ordered Mg0.4Zn0.6O in I4/mmm, +3% isotropic strain within the (001) plane; DFT (r2SCAN) (remark: doubtful: two programs disagree under PBEsol); lattice thermal conductivity (κ_xx + κ_yy + κ_zz)/3 at 300 K 8.554 W/m-K; lattice thermal conductivity κ_⊥ (normal to c) at 300 K 8.640 W/m-K; isotopically pure lattice thermal conductivity κ_pure at 300 K, averaged over x, y and z 8.620 W/m-K
C2H6KN4O4P(110) in Fdd2, H-terminated, with O, N, C (out of CH2), 2 H (out of CH2), H, ON, OH2, 2 N and O beneath; r²SCAN+rVV10; height of occupied surface states above the valence-band maximum (VBM) 0.33 eV; surface LUMO depth below the bulk conduction band minimum 0.20 eV; average surface stress (f_xx + f_yy)/2 (positive in tension) 0.2 N/m
Lu2WO6 in P2/c, temp. 600 K; DFT (r2SCAN); frequency at which the normalised accumulated lattice thermal conductivity reaches 50% 52 1/cm; frequency at which the normalised accumulated lattice thermal conductivity reaches 90% 145 1/cm
SrZrGe2O7 in C2; DFT (r2SCAN); 44 component of the elastic stiffness tensor in Voigt notation 65.3 GPa; 55 component of the elastic stiffness tensor in Voigt notation 76.8 GPa; 66 component of the elastic stiffness tensor in Voigt notation 47.5 GPa; 15 component of the elastic stiffness tensor in Voigt notation -3.9 GPa; 25 component of the elastic stiffness tensor in Voigt notation 39.5 GPa; 35 component of the elastic stiffness tensor in Voigt notation 23.3 GPa
orthorhombic ZrSi (010)/orthorhombic BaTiO3 (100); r²SCAN+rVV10 (remark: this method failed a lab check: work of separation); ideal work of separation 1.29 J m⁻²
MnFeB in C2/m, double counting: fixed, kelvin: 600; r²SCAN+DMFT at 600 K with a fixed double counting; proportion of states on the magnetic ions at the poorer edge of the DMFT band gap, defined as 0 if the gap is absent or set by a broad band 0.00 %
Sr2Pt4Ga3As in P-4m2; DFT (r2SCAN); E_form -0.92 eV/atom
Hf2AlC in R-3m; DFT (r2SCAN); volume-normalised absorption cross-section of a small spherical particle in water over 400–700 nm 13 μm²/μm³; volume-normalised absorption cross-section of a small spherical particle in water over 700–1350 nm 6.0 μm²/μm³
Pt3GaO8 in R-3m; r²SCAN+rVV10; ε′(633 nm) 6.0; ε_2 at 633 nm 0.78
AlTe in Fm-3m, -0.75% uniaxial strain along [001]; DFT (LDA); electronic density of states near the Fermi level (within about 0.2 eV) 0.429 states/eV per atom; ⟨v_F⟩ 10.08 10⁵ m/s; elastic strain energy 0.481 meV per atom; uniaxial normal stress (compression negative) -0.878 GPa
ZrxV1−xO2 (x = 0.625) in P2_1/c, random substitutional alloy; hybrid DFT (HSE06) (remark: The cell didn't keep the structure that is given, since its atoms lie 0.33 Å (rms) from their sites, so its values are those of a distorted form); calculated E_gap 2.57 eV
IrGe in P6_3/mmc; DFT (r2SCAN); ε_2 at 0.5 eV excluding the intraband (Drude) term 3.9; ε_2 at 0.75 eV excluding the intraband (Drude) term 6.9; ε_2 at 1 eV excluding the intraband (Drude) term 15; ε_2 at 1.25 eV excluding the intraband (Drude) term 22; ε_2 at 1.5 eV excluding the intraband (Drude) term 28; ε_2 at 2 eV excluding the intraband (Drude) term 19
Ba2SiO4 in Pnma; DFT (r2SCAN); K/G 2.58; longitudinal speed of sound 4.60 km/s; transverse sound velocity 2.32 km/s; average elastic wave velocity v_m 2.61 km/s; Debye temp. 292 K; amorphous limit of the lattice thermal conductivity 0.73 W/m-K
Rb3Np2PuTe6 in P-31m; r²SCAN+rVV10; distance between the nearest plutonium and tellurium atoms 3.17 Å; distance between the nearest neptunium and tellurium atoms 3.18 Å; distance between the nearest rubidium and tellurium atoms 3.68 Å
Gd2Ti2O7 in Cmc21; r²SCAN shifted to the HSE06 gap; static refractive index n(0) 2.15; high-frequency dielectric constant 4.63; refractive index at a wavelength of 589 nm 2.20; double refraction at long wavelengths 0.015; birefringence value (Δn) at λ = 589 nm 0.015; Abbe coefficient 32; vs observed: Gd2Ti2O7 (Fd-3m): refractive index 2.34 (film, approximate)
Pb3ZrTi2O9(100) in Pmm2; DFT (r2SCAN); specific surface energy 0.85 J m⁻²
AcLaTl2Se2S2 in P2/m; HSE12; calculated smallest direct gap 2.933 eV
Ca3AlTi2Si3O14F in P-1; DFT (r2SCAN); electronic band gap at the r2SCAN level without SOC 3.58 eV
InVO4-V, O vacancy defect (Va_O), 4g site at (0.29, 0.4, 0.04); r²SCAN with HSE06 band edges (remark: further charges may be stable); no. of unpaired electrons for defect charge +2 0.00; no. of unpaired electrons for defect charge +1 1; no. of unpaired electrons for defect charge 0 0.00
chalcopyrite CuGaS2 in I-42d; r²SCAN shifted to the HSE06 gap; ordinary-ray index of refraction at a wavelength of 589 nm 2.81; n_c(589 nm) 2.83; vs observed: refractive index 2.4429 (at 10000 nm, in the basal plane), refractive index 2.4311 (at 10000 nm, along c)
C12H10N6 in P-1; r²SCAN+rVV10 shifted to the HSE06 gap; direct optical absorption onset E_onset at 1 μm⁻¹ 2.94 eV; calculated absorption threshold measured from the band-gap energy 0.11 eV; direct optical absorption onset E_onset at 10 μm⁻¹ 3.47 eV; direct absorption coefficient at 589 nm 0.00 per μm; ideal PCE at 0.5 μm absorber thickness (direct transitions only) 5.0 %
MgNiSn4 in I4/mcm; DFT (r2SCAN); CIELAB lightness 86; a* 0.00; b* -1; C*_ab 1
Ba2ScPd3As4 in P-4m2; DFT (r2SCAN); number of electrons in occupied 4s states per As atom 1.7; As 4s-band center vs. E_F (occupied states) -10.92 eV; number of electrons in occupied 4p states per As atom 4.0; As 4p-band center vs. E_F (occupied states) -2.97 eV
Ag2InGaS4 in I-4, Sn on In's site, in the growth that favours it most; r²SCAN with HSE06 band edges (remark: further charges may be stable); formation energy for E_F in the middle of the band gap 0.29 eV